Simulation summary

BEEF-vdW run on Ta-Mn-Al compound Ta2MnAl3 in R-3m, #166, compare: mixture finished: DFT formation energy E_form (BEEF-vdW) = -0.325 eV atom⁻¹, BEEF-vdW ensemble spread in E_form = 0.061 eV atom⁻¹, spread in the energy relative to the mixture of competing phases = 28 meV/atom, fraction of the ensemble in which it is lower in energy than the mixture of competing phases = 75 %